DFT results

At the r2SCAN+U level, RbCe2Br8 (P-1) shows a total spin moment of 1.00 μB per formula unit. At the r2SCAN level, HoPt7Ge2 (I4/mmm) (remark: 4f moments left out) shows a net magnetic moment of 0.00 μB per formula unit. According to r2SCAN, MnAlSi (Fdd2) has a net moment of 0.00 μB/formula unit. According to PBEsol, Ru2FePb (Fm-3m) (remark: another spin order may be lower) has a total spin moment of 4.21 μB per formula unit. According to r2SCAN, BiMoO4 (P-1) has a total magnetic moment of 0.00 μB per formula unit. According to r2SCAN, Mg3OsO6 (Ia-3) has a magnetic moment of 2.0 μB per formula unit. According to r2SCAN, BaSiSe2S (Pnma) has a magnetic moment of 0.00 μB/formula unit. According to r2SCAN+U+rVV10, Mn2I3Br (P3m1) has a magnetic moment per formula unit of 0.00 μB. At the r2SCAN+rVV10 level, C26H30Co2N16O6 (P-1) shows a net magnetic moment of 3.00 μB per formula unit. According to r2SCAN+rVV10, ErZrSbO5 (P21/c) (remark: 4f moments left out) has a net magnetic moment per f.u. of 0.00 μB. At the r2SCAN level, La4Cu3O4Se4 (I-42m) shows a magnetic moment per formula unit of 0.00 μB. At the r2SCAN level, potassium niobate (Ima2) shows a net moment per formula unit of 0.00 μB.